## CrHgO2 (space group R-3m)
r2SCAN meta-GGA results
D(E) averaged from about 0.2 eV below to about 0.2 eV above EF: 0.375 states/eV per atom
average vF: 3.772 10⁵ m/s
spin polarization near the Fermi level: 78.55 %
maximum local spin moment: 2.567 μ_B

## β-GeS2 (space group P21/c)
r2SCAN+rVV10 results
bulk modulus B: 15 GPa
experiment: GeS2 (amorphous): bulk modulus = 13.5 GPa

## CsErCdSe3 (space group Cmcm)
r2SCAN+rVV10 results
conduction-band density-of-states effective mass: 0.81 m₀
effective density of states in the conduction band at 300 K: 1.8e+19 cm^-3
energy offset of the second conduction band from the first: 0.13 eV
hole effective mass: 0.75 m₀
hole density-of-states effective mass: 1.1 m₀
hole effective density of states (Nv) at 300 K: 3e+19 cm^-3

## Li2PdGa (space group F-43m)
r2SCAN meta-GGA results
superconducting gap parameter Δ: 0.070 meV
London length λL: 31 nm
coherence length ξ: 2000 nm
renormalized Sommerfeld coefficient γ0(1 + λep): 4.6 mJ/(K² mol of formula units)
spin-summed Fermi-level DOS: 0.34 per eV per atom
plasma energy ħω_p: 7.6 eV

## indium(II) telluride (space group R3m), V_{Te} defect, site 3a at 0 0 0.49, in the growth that favours it most
r2SCAN+rVV10 with HSE06 band edges results
remark: further charges may be stable
formation energy in the 0 charge state with the Fermi level at the valence band maximum: 1.44 eV
formation energy in the -1 charge state with the Fermi level at the valence band maximum: 2.06 eV
formation energy in the -2 charge state with the Fermi level at the valence band maximum: 2.58 eV
formation energy in the -3 charge state with the Fermi level at the valence band maximum: 4.07 eV
formation energy in the -4 charge state with the Fermi level at the valence band maximum: 5.60 eV

## amorphous Fe67B28C5
r2SCAN meta-GGA results
remark: a learned potential made the glass
mass density: 7.08 g/cm^3

## ordered Hg0.4Mg0.6S0.8Se0.2 (space group I-4m2)
WC results
calculated VBM–CBM gap: 1.23 eV

## Ba2HfTiO6 (space group Fm-3m)
r2SCAN+U results
shear modulus G: 112 GPa
elastic modulus: 277 GPa

## Zn2Ge3 (space group C2/m)
TM results
calculated VBM–CBM gap: 0.00 eV

## C17H19NO2S (space group Cc)
r2SCAN+rVV10 results
average C Bader charge: 0.09 e
average H Bader charge: 0.10 e
average O Bader charge: -1.28 e
average N Bader charge: -1.15 e
average S Bader charge: 0.20 e

## barium hexafluorostannate (space group R-3m)
HSE06 hybrid DFT results
calculated min. direct gap: 7.57 eV
bandgap calculated with spin–orbit coupling (SOC): 7.57 eV
calculated spin-orbit-corrected direct band-gap energy: 7.57 eV

## lisiguangite (BiCuPtS3)
r2SCAN with spin-orbit coupling results
valence-band-edge spin splitting calculated with r²SCAN: 0.000 meV
linear spin-splitting coefficient at the valence band maximum (r2SCAN): 0.13 eV Å
r2SCAN Rashba fraction of the VBM spin texture: 0.00 %
r2SCAN share of the spin texture along one axis near the VBM: 59 %
r2SCAN overall share of valence-band-edge spins along a single axis: 59 %

## Sc5Rh2In4 (space group Pbam), (010) surface plane, top layer half a plane of Sc, then In
r2SCAN meta-GGA results
vacuum work function: 3.63 eV

## LiTiV2O6 (space group P1)
r2SCAN+U shifted to the HSE06 gap results
refractive index in the long-wavelength limit: 2.43
ion-clamped dielectric constant: 5.91
optical constant n at 589 nm: 2.84
birefringence Δn at long wavelengths: 0.157
birefringence at a wavelength of 589 nm: 0.285
photon energy at which the direct absorption coefficient reaches 1 μm⁻¹: 2.27 eV

## Ag2SiSe3 (space group Cmc21), Co_{Si} defect
the study of a defect (r2SCAN+rVV10, against HSE06's band edges) results
defect formation energy at mid-gap under the most favorable growth conditions: 0.58 eV

## half-Heusler ZrRhSb, Te_{Sb} defect
DD-RSH-CAM results
remark: further charges may be stable
ε(1+/0) − Ev: 1.33 eV
Ec − ε(1+/0): 0.05 eV

## AgCu2AsTe4 (space group I-4), (123) surface plane
r2SCAN+rVV10 results
surface energy γ: 0.42 J m-2

## Sr3Si2As4 (space group C2/c), As vacancy, site 8f at 0.24 0.43 0.25, in the growth that favours it most
r2SCAN+rVV10 with HSE06 band edges results
remark: further charges may be stable
formation energy in the +3 charge state with the Fermi level at the valence band maximum: 1.02 eV
formation energy in the +2 charge state with the Fermi level at the valence band maximum: 0.96 eV
formation energy in the +1 charge state with the Fermi level at the valence band maximum: 0.86 eV
formation energy in the 0 charge state with the Fermi level at the valence band maximum: 2.33 eV

## Si0.7Al0.24B0.06O0.442N0.939 glass
r2SCAN+rVV10 results
remark: a learned potential made the glass; this method failed its lab check; its conductivities tend to be low
thermal conductivity (Allen-Feldman, 100 K): 0.497 W/mK
thermal conductivity (Allen-Feldman, 150 K): 0.797 W/mK
thermal conductivity (Allen-Feldman, 200 K): 1.03 W/mK
thermal conductivity (Allen-Feldman, 250 K): 1.20 W/mK
thermal conductivity (Allen-Feldman, 400 K): 1.50 W/mK
thermal conductivity (Allen-Feldman, 500 K): 1.61 W/mK

## ordered Cs0.5K0.5ClO4 (space group R-3m), positive charge carriers (holes)
r2SCAN+SOC results
remark: The holes are so heavy that they may hop rather than move in bands, which the calculation assumes
maximum PF/τ at 300 K: 9.4 ×10¹⁰ W/(m K² s)
maximum PF/τ at 600 K: 8.7 ×10¹⁰ W/(m K² s)
maximum PF/τ at 900 K: 7.2 ×10¹⁰ W/(m K² s)

## IrZnB (space group P21/m)
r2SCAN meta-GGA results
Zn-site Vzz: 7.94 ×10²¹ V/m²
asymmetry parameter of the electric field gradient at Zn: 0.60
Zn quadrupolar coupling magnitude: 23.4 MHz
highest ν_NQR(Zn): 6.62 MHz
B-site Vzz: -0.90 ×10²¹ V/m²

## strontium scandate (space group Pnma), V_{Sc} defect, site 4c at 0.07 0.25 0.39
HSE06 hybrid DFT results
remark: further charges may be stable
ε(1+/1-) − Ev: 1.11 eV
Ec − ε(1+/1-): 4.04 eV
ε(1-/2-) − Ev: 1.27 eV
Ec − ε(1-/2-): 3.88 eV
ε(2-/3-) − Ev: 1.71 eV
Ec − ε(2-/3-): 3.45 eV

## Ti6Ga2N (space group P-3m1)
DFT (PBEsol) results
lowest zone-center optical phonon frequency (negative if imaginary): 94.86 cm^-1

## CsMnSn2Cl8 (space group P-1)
r2SCAN+U+rVV10 results
saturation magnetization: 0.13 T